wurtzite BAs (P63mc) by DFT-PBEsol → unit cell volume (4 atoms) 54.45 Å³
tungsten bronze K2LaNb5O15 by DFT (r2SCAN) → unit cell volume 624.7 Å³, number of atoms in the cell 46
half-Heusler HfCoBi by DFT (LDA) → unit cell volume 220.8 Å³, number of atoms in the cell 12
PtAu2O5 (P21/m) by DFT (r2SCAN) → unit cell volume (16 atoms) 229.8 Å³
cubic ordered CaTe0.75Se0.25 (Pm-3m) by DFT-PBEsol → unit cell volume 238.2 Å³, number of atoms in the cell 8
orthorhombic FrAgS (Cmcm) by DFT-PBEsol → unit cell volume (12 atoms) 409.0 Å³
orthorhombic ZrRuAl2 (Cmcm) by DFT-PBEsol → unit cell volume (16 atoms) 267.1 Å³
monoclinic Sb2Se2ICl (C2/m) by rVV10 → unit cell volume 752.2 Å³, number of formula units Z 4, volume per atom 31.34 Å³
monoclinic MnBO3 (C2/c) by DFT (r2SCAN) → unit cell volume (Z = 4) 181.2 Å³, volume per atom 9.060 Å³
In4AlSb4As (R3m) by SG4 → unit cell volume (hexagonal axes) 962.6 Å³, number of atoms in the cell 30, volume per atom 32.09 Å³
tetragonal Sc4GaS3 (I4/mmm) by DFT (r2SCAN) → unit cell volume (16 atoms) 297.0 Å³
orthorhombic Pb3HfTi2S9 (Cmmm) by DFT-PBEsol → unit cell volume (30 atoms) 671.8 Å³, volume per atom 22.39 Å³
cubic Mo3Ni20B6 (Fm-3m) by DFT (r2SCAN) → unit cell volume 1139 Å³, number of formula units Z 4, volume per atom 9.820 Å³
orthorhombic W2IrRh3Al2 (Cmcm) by DFT-PBEsol → unit cell volume 442.4 Å³, number of formula units Z 4
orthorhombic Pb3ZrTiRuO9 (Amm2) by MACE-MPA-0 (machine-learned potential) → unit cell volume 410.3 Å³, number of formula units Z 2, volume per atom 13.68 Å³
monoclinic Ba3Cd2Zn4O9 (C2/m) by DFT (r2SCAN) → unit cell volume (Z = 2) 513.7 Å³
monoclinic Zn2Ge3O8 (C2/m) by DFT (r2SCAN) → unit cell volume 269.2 Å³, number of formula units Z 2
rhombohedral ordered HgS0.25Se0.25Te0.5 (R3m) by DFT (r2SCAN) → unit cell volume (hexagonal axes) 757.0 Å³, number of atoms in the cell 24, volume per atom 31.54 Å³
monoclinic SnSi3CGe3 (Cm) by DFT-PBE → unit cell volume (Z = 2) 322.6 Å³
trigonal CoAg4Cu3 (P3m1) by DFT (r2SCAN) → unit cell volume (Z = 1) 116.4 Å³
Zr2Be2In (P4/mbm) by DFT (r2SCAN) → unit cell volume (Z = 2) 167.3 Å³
RbAuScTe3 (P21/m) by r2SCAN+rVV10 → unit cell volume 384.2 Å³, number of atoms in the cell 12
rhombohedral LaLuO3 (R-3c) by DFT-PBE → unit cell volume (hexagonal axes, 30 atoms) 452.4 Å³, volume per atom 15.08 Å³
GaSiP (R3m) by DFT (r2SCAN) → unit cell volume (hexagonal axes) 363.9 Å³, number of atoms in the cell 18, volume per atom 20.22 Å³
Pb2GeSn (Pmm2) by PET-OMAD-S (machine-learned potential) → unit cell volume 278.3 Å³, number of atoms in the cell 8
tetragonal PtCu4 (I4/m) by PET-OMat-S (machine-learned potential) → unit cell volume 126.8 Å³, number of atoms in the cell 10, volume per atom 12.68 Å³
Na2InBC2 (P-6m2) by PET-MAD-S 1.6 (machine-learned potential) → unit cell volume (Z = 1) 88.06 Å³
monoclinic KBr2 (C2/m) by DFT-PBEsol → unit cell volume (12 atoms) 483.3 Å³, volume per atom 40.28 Å³
La4SnP2 (I-42d) by r2SCAN+rVV10 → unit cell volume (28 atoms) 801.4 Å³
orthorhombic Mo3WS8 (Imm2) by rev-vdW-DF2 → unit cell volume 429.1 Å³, number of formula units Z 2, volume per atom 17.88 Å³
CsKLaBiS4 (P2/m) by DFT (r2SCAN) → unit cell volume 243.6 Å³, number of formula units Z 1, volume per atom 30.45 Å³
beta-GaN by revPBE → unit cell volume (8 atoms) 95.68 Å³, volume per atom 11.96 Å³